PtGeS (space group Pca21) by r²SCAN => calculated direct band gap with SOC 1.56 eV
WMo2Te4Se2 (space group P3m1) by r²SCAN+rVV10 => calculated direct band gap with SOC 0.51 eV
TlTeF5 (space group Pnma) by r²SCAN+rVV10 => calculated direct band gap with SOC 5.13 eV
Rb3LiTh2S6 (space group C2/m) by r²SCAN+rVV10 => calculated direct band gap with SOC 3.22 eV
Tl2Ag2ThTe4 (space group C2/m) by r²SCAN+rVV10 => calculated direct band gap with SOC 1.08 eV
thorium(IV) nitride (Th3N4) (space group R-3m) by r²SCAN => calculated direct band gap with SOC 2.11 eV
Ca2SnS4 (space group Cmmm) by r²SCAN+rVV10 => calculated direct band gap with SOC 1.44 eV
LaAcO2(O2) (space group Cm) by r²SCAN => calculated direct band gap with SOC 4.12 eV
CeMgSbN (space group P4/nmm) by r²SCAN => calculated direct band gap with SOC 0.16 eV
SrCaMgSbP (space group Cmc21) by r²SCAN+rVV10 => calculated direct band gap with SOC 1.19 eV
SrCa2SnBr8 (space group P2/m) by r²SCAN+rVV10 => calculated direct band gap with SOC 3.38 eV
K2LiTl3Cl6 (space group C2/m) by r²SCAN+rVV10 => calculated direct band gap with SOC 3.64 eV
Bi2TiO5 (space group Cmcm) by r²SCAN => calculated direct band gap with SOC 2.10 eV